First-principles data

Pt-Cu-Zn compound Pt9Cu2Zn (space group P4/mmm)
functional: r2SCAN meta-GGA
absorption cross section per particle volume (C_abs/V) for a small sphere immersed in water, 400 to 700 nm: 14 μm²/μm³
absorption cross section per particle volume (C_abs/V) for a small sphere immersed in water, 700 to 1350 nm: 2.5 μm²/μm³

Ba-Cd-In compound Ba6Cd2In (space group Fmmm)
functional: r2SCAN meta-GGA
absorption cross section per particle volume (C_abs/V) for a small sphere immersed in water, 400 to 700 nm: 41 μm²/μm³
absorption cross section per particle volume (C_abs/V) for a small sphere immersed in water, 700 to 1350 nm: 8.9 μm²/μm³

HfSbS (space group C2/m)
functional: r2SCAN meta-GGA
absorption cross section per particle volume (C_abs/V) for a small sphere immersed in water, 400 to 700 nm: 18 μm²/μm³
absorption cross section per particle volume (C_abs/V) for a small sphere immersed in water, 700 to 1350 nm: 8.6 μm²/μm³

Ba2Ir2In (space group Immm)
functional: r2SCAN meta-GGA
absorption cross section per particle volume (C_abs/V) for a small sphere immersed in water, 400 to 700 nm: 15 μm²/μm³
absorption cross section per particle volume (C_abs/V) for a small sphere immersed in water, 700 to 1350 nm: 5.4 μm²/μm³

Hf-Fe-Au compound HfFe4Au (space group F-43m)
functional: r2SCAN meta-GGA
absorption cross section per particle volume (C_abs/V) for a small sphere immersed in water, 400 to 700 nm: 16 μm²/μm³
absorption cross section per particle volume (C_abs/V) for a small sphere immersed in water, 700 to 1350 nm: 3.9 μm²/μm³

Ca-Mg-Ir compound CaMgIr4 (space group F-43m)
functional: r2SCAN meta-GGA
absorption cross section per particle volume (C_abs/V) for a small sphere immersed in water, 400 to 700 nm: 7.9 μm²/μm³
absorption cross section per particle volume (C_abs/V) for a small sphere immersed in water, 700 to 1350 nm: 2.8 μm²/μm³

Mn-Rh-Cu compound MnRh2Cu (space group P4/mmm)
functional: r2SCAN meta-GGA
absorption cross section per particle volume (C_abs/V) for a small sphere immersed in water, 400 to 700 nm: 11 μm²/μm³
absorption cross section per particle volume (C_abs/V) for a small sphere immersed in water, 700 to 1350 nm: 3.9 μm²/μm³

Sr-Cu-Ga-Al compound Sr2Cu3GaAl4 (space group P-4m2)
functional: r2SCAN meta-GGA
absorption cross section per particle volume (C_abs/V) for a small sphere immersed in water, 400 to 700 nm: 23 μm²/μm³
absorption cross section per particle volume (C_abs/V) for a small sphere immersed in water, 700 to 1350 nm: 5.5 μm²/μm³

Nb-Ni-Ir compound NbNiIr (space group P63/mmc)
functional: r2SCAN meta-GGA
absorption cross section per particle volume (C_abs/V) for a small sphere immersed in water, 400 to 700 nm: 7.0 μm²/μm³
absorption cross section per particle volume (C_abs/V) for a small sphere immersed in water, 700 to 1350 nm: 3.8 μm²/μm³

YZrNi8B2 (space group P6/mmm)
functional: r2SCAN meta-GGA
absorption cross section per particle volume (C_abs/V) for a small sphere immersed in water, 400 to 700 nm: 16 μm²/μm³
absorption cross section per particle volume (C_abs/V) for a small sphere immersed in water, 700 to 1350 nm: 4.0 μm²/μm³

yttrium silicide Y6Si5 (space group Ibam)
functional: r2SCAN meta-GGA
absorption cross section per particle volume (C_abs/V) for a small sphere immersed in water, 400 to 700 nm: 15 μm²/μm³
absorption cross section per particle volume (C_abs/V) for a small sphere immersed in water, 700 to 1350 nm: 5.4 μm²/μm³

Tb-Ga compound TbGa (space group Cmcm)
functional: r2SCAN meta-GGA
absorption cross section per particle volume (C_abs/V) for a small sphere immersed in water, 400 to 700 nm: 18 μm²/μm³
absorption cross section per particle volume (C_abs/V) for a small sphere immersed in water, 700 to 1350 nm: 7.0 μm²/μm³

palladium indium selenide Pd7InSe2 (space group I4/mmm)
functional: r2SCAN meta-GGA
absorption cross section per particle volume (C_abs/V) for a small sphere immersed in water, 400 to 700 nm: 21 μm²/μm³
absorption cross section per particle volume (C_abs/V) for a small sphere immersed in water, 700 to 1350 nm: 4.4 μm²/μm³

Hf2Be17 (space group P63/mmc)
functional: r2SCAN meta-GGA
absorption cross section per particle volume (C_abs/V) for a small sphere immersed in water, 400 to 700 nm: 14 μm²/μm³
absorption cross section per particle volume (C_abs/V) for a small sphere immersed in water, 700 to 1350 nm: 5.5 μm²/μm³

Y-Hf-Rh compound YHfRh (space group Pnma)
functional: r2SCAN meta-GGA
absorption cross section per particle volume (C_abs/V) for a small sphere immersed in water, 400 to 700 nm: 14 μm²/μm³
absorption cross section per particle volume (C_abs/V) for a small sphere immersed in water, 700 to 1350 nm: 6.6 μm²/μm³

silver gallium telluride Ag4GaTe5 (space group I4/m)
functional: r2SCAN+rVV10
absorption cross section per particle volume (C_abs/V) for a small sphere immersed in water, 400 to 700 nm: 23 μm²/μm³
absorption cross section per particle volume (C_abs/V) for a small sphere immersed in water, 700 to 1350 nm: 8.3 μm²/μm³

Ba-Pt-Ga compound BaPt2Ga (space group P63/mmc)
functional: r2SCAN meta-GGA
absorption cross section per particle volume (C_abs/V) for a small sphere immersed in water, 400 to 700 nm: 24 μm²/μm³
absorption cross section per particle volume (C_abs/V) for a small sphere immersed in water, 700 to 1350 nm: 4.5 μm²/μm³

Ca2InSi (space group P21/m)
functional: r2SCAN meta-GGA
absorption cross section per particle volume (C_abs/V) for a small sphere immersed in water, 400 to 700 nm: 15 μm²/μm³
absorption cross section per particle volume (C_abs/V) for a small sphere immersed in water, 700 to 1350 nm: 5.4 μm²/μm³

Sr-Mg-Zn compound SrMgZn3 (space group P42/mmc)
functional: r2SCAN meta-GGA
absorption cross section per particle volume (C_abs/V) for a small sphere immersed in water, 400 to 700 nm: 24 μm²/μm³
absorption cross section per particle volume (C_abs/V) for a small sphere immersed in water, 700 to 1350 nm: 3.5 μm²/μm³

Ca-Mg-Zn compound CaMg3Zn3 (space group P21/m)
functional: r2SCAN meta-GGA
absorption cross section per particle volume (C_abs/V) for a small sphere immersed in water, 400 to 700 nm: 13 μm²/μm³
absorption cross section per particle volume (C_abs/V) for a small sphere immersed in water, 700 to 1350 nm: 3.4 μm²/μm³

Mg5Ir3 (space group Cmmm)
functional: r2SCAN meta-GGA
absorption cross section per particle volume (C_abs/V) for a small sphere immersed in water, 400 to 700 nm: 23 μm²/μm³
absorption cross section per particle volume (C_abs/V) for a small sphere immersed in water, 700 to 1350 nm: 3.8 μm²/μm³

YAgSn (space group P63mc)
functional: r2SCAN meta-GGA
absorption cross section per particle volume (C_abs/V) for a small sphere immersed in water, 400 to 700 nm: 13 μm²/μm³
absorption cross section per particle volume (C_abs/V) for a small sphere immersed in water, 700 to 1350 nm: 2.6 μm²/μm³

tantalum iridium antimonide Ta6IrSb (space group Pm-3)
functional: r2SCAN meta-GGA
absorption cross section per particle volume (C_abs/V) for a small sphere immersed in water, 400 to 700 nm: 10 μm²/μm³
absorption cross section per particle volume (C_abs/V) for a small sphere immersed in water, 700 to 1350 nm: 2.9 μm²/μm³

Lu-Ru-Hg compound Lu3Ru2Hg (space group P4/mmm)
functional: r2SCAN meta-GGA
absorption cross section per particle volume (C_abs/V) for a small sphere immersed in water, 400 to 700 nm: 20 μm²/μm³
absorption cross section per particle volume (C_abs/V) for a small sphere immersed in water, 700 to 1350 nm: 7.6 μm²/μm³